- Ba8HfTi7O24 (barium hafnium titanium oxide) in I4mm, No. 107, (100) face, HfTi7O16 termination above Ba8O8, from the bulk band edges: HSE06 surface IP 7.29 eV
- Ge4Te3S(010) in P2/c, No. 13, Te termination above Te and 2 Ge, from the bulk band edges: HSE06 surface IP 4.50 eV
- CuVO3 (copper vanadium oxide) in Cm, No. 8, (010) face, film thickness 9.4 Å: PBEsol surface IP 4.88 eV
- FeV2O4 (iron vanadium oxide) in I41/a, No. 88, (101) face, half a plane of V termination above Fe, from the bulk band edges: r²SCAN+U surface IP 3.63 eV
- SnCoTeO6(0001) in P-31c, No. 163, half a plane of Co termination above 3 O, from the bulk band edges: r²SCAN+U surface IP 7.44 eV
- Ba3SrIrO6 (barium strontium iridium oxide) in R-3c, No. 167, (02-21) face, O termination above BaSrO (out of BaSrO2) and O, from the bulk band edges: r2SCAN surface IP 2.45 eV
- ZnSiAsP(010) in Cc, No. 9, ZnAs termination above SiP, from the bulk band edges: HSE06 surface IP 5.61 eV
- Ba6Mg7F26 (barium magnesium fluoride) in Immm, No. 71, (011) face, BaF2 termination above F, BaF2 and Mg, from the bulk band edges: HSE06 surface IP 8.47 eV
- t-Na3SbS4(001), film thickness 10.8 Å: HSE06 surface IP 6.92 eV
- NaMgSO4F(110) in C2/c, No. 15, O termination above NaSO, from the bulk band edges: r2SCAN surface IP 8.47 eV
- HgBeTe2 (mercury beryllium telluride) in I-42d, No. 122, (102) face: r²SCAN+rVV10 surface IP 5.35 eV
- La7GdO12 (lanthanum gadolinium oxide) in I212121, No. 24, (101) face, La termination above LaGdO6, from the bulk band edges: HSE06 surface IP 5.14 eV
- BaCuTaSe4 in P21/m, (102) surface, ending in Se (out of 3 Se) over Cu, Ta, Ba, Se, 2 Se (out of 3 Se) and 3 Se, from the bulk band edges: r²SCAN+rVV10 surface IP 4.98 eV
- La2MgZnS5 in Cmc21, (010) surface, ending in S over Mg, from the bulk band edges: HSE06 surface IP 6.11 eV
- CsAgO (cesium silver oxide) in I4/mmm, No. 139, (110) face, 2 Cs termination above AgO2, from the bulk band edges: r²SCAN+rVV10 surface IP 3.04 eV
- SrB2O4(102) in Pbcn, No. 60, half a plane of O termination above half a plane of B2O2, half a plane of SrO2, half a plane of B2O2, half a plane of O and Sr, from the bulk band edges: r2SCAN surface IP 6.96 eV
- BiGaAl2O6 (bismuth gallium aluminum oxide) in C2/c, No. 15, (100) face, AlO2 termination above O, from the bulk band edges: HSE06 surface IP 7.52 eV
- BaSrCa2Se4 (barium strontium calcium selenide) in P2/m, No. 10, (10-1) face, BaCaSe2 termination above Se, from the bulk band edges: r²SCAN+rVV10 surface IP 4.51 eV
- Ge5Si11(001) in Cm, No. 8, half a plane of Ge termination above Si, from the bulk band edges: r2SCAN surface IP 4.85 eV
- marcasite-type RuTe2(110) in Pnnm, No. 58, Te termination above Te and 2 Ru, from the bulk band edges: r2SCAN surface IP 4.95 eV
- MgZn3O4 (magnesium zinc oxide) in I-42m, No. 121, (102) face: r2SCAN surface IP 5.94 eV
- TiHfS2Se2 in Pm, No. 6, 2D sheet, 1-layer-thick film: HSE06+D3 surface IP 5.99 eV
- Hf2ZrN4 (hafnium zirconium nitride) in Cmcm, No. 63, (001) face: r²SCAN+rVV10 surface IP 5.38 eV
- BaPrAlTiO6 in P4mm, (110) surface: r2SCAN (remark: 4f levels left out) surface IP 5.88 eV